With r2SCAN + spin-orbit coupling, we obtain for holes in monoclinic ZnBeSe₂ [Cm] a highest power factor over relaxation time (with a coefficient of at least 100 microvolt per K, 300 K) of 5.7 ×10¹⁰ W/(m K² s) and a highest power factor over relaxation time (with a coefficient of at least 100 microvolt per K, 600 K) of 24 ×10¹⁰ W/(m K² s).
Calculations on electrons in Hf2ZrNiPd3As4 [Pm] with HSE06 + spin-orbit coupling yield a highest power factor over relaxation time (300 K) of 1.0 ×10¹⁰ W/(m K² s), a highest power factor over relaxation time (600 K) of 3.5 ×10¹⁰ W/(m K² s) and a highest power factor over relaxation time (900 K) of 5.4 ×10¹⁰ W/(m K² s).
With HSE06 + spin-orbit coupling, we obtain for holes in orthorhombic Ag₂GeTe₃ [Cmc2₁] a highest power factor over relaxation time (300 K) of 3.9 ×10¹⁰ W/(m K² s), a highest power factor over relaxation time (600 K) of 13 ×10¹⁰ W/(m K² s) and a highest power factor over relaxation time (900 K) of 23 ×10¹⁰ W/(m K² s).
With HSE06 + spin-orbit coupling, we obtain for holes in orthorhombic AuTe₂Cl [Cmcm] a highest power factor over relaxation time (300 K) of 1.6 ×10¹⁰ W/(m K² s), a highest power factor over relaxation time (600 K) of 4.6 ×10¹⁰ W/(m K² s) and a highest power factor over relaxation time (900 K) of 9.9 ×10¹⁰ W/(m K² s).